Simulation summary

r2SCAN gives Ba2Ir2Ga5 (P4/mmm) an energy above the convex hull of 56 meV atom⁻¹, an E_coh per atom of 4.17 eV atom⁻¹, a Fermi-level density of states of 0.55 per eV per atom, an unenhanced Sommerfeld coefficient γ of 11.70 mJ/(mol K²), a crystallographic density Dx of 7.15 g/cm3 and a formation enthalpy with spin-orbit coupling of -0.553 eV atom⁻¹.